DFT results

- Ni3GaAl2 (P4/mmm): DFT-r2SCAN calculated E_gap 0.0 eV
- GeB3 (Imma): DFT-r2SCAN formation enthalpy 0.0 eV per atom
- luzonite-type In0.25Ga0.75As: HSE06+D3 formation enthalpy -0.4 eV per atom
- GaAl2P3 (Cc), V_Ga, Δμ at the growth limit of lowest defect ΔHf: r2SCAN with HSE06 band edges (remark: further charges may be stable) ΔEf(q = 0) with the Fermi energy at the VBM 4.20 eV, ΔEf(q = -1) with the Fermi energy at the VBM 4.74 eV, ΔEf(q = -2) with the Fermi energy at the VBM 6.03 eV, ΔEf(q = -3) with the Fermi energy at the VBM 7.81 eV
- C16H8F6O6S2 (P-1): r2SCAN+rVV10 S 3p orbital occupancy per atom 1.3, occupied S 3p band centre relative to the VBM -8.24 eV, F 2p orbital occupancy per atom 4.9, occupied F 2p band centre relative to the VBM -7.59 eV
- Gd2S3-type Y2O3 (Pnma), C on O's site, site 4c at 0.13 0.25 0.78: r2SCAN with HSE06 band edges (remark: further charges may be stable) PL band width W(300 K) for hole capture by the +1 state 0.65 eV
- CuAgAu (C2/m): DFT-r2SCAN unscreened free-electron (Drude) plasma energy 7.61 eV, lowest principal unscreened plasma frequency 7.11 eV, plasmonic figure of merit −ε′/ε″ at 633 nm 2.5, solar absorptance αs (opaque) 20 %, fraction of daylight transmitted by a 10-nm-thick film 48 %, energy width ΔE of the hyperbolic window 0.00 eV
- VFe3Ni12 (P4/mmm): DFT-r2SCAN bulk modulus B 219 GPa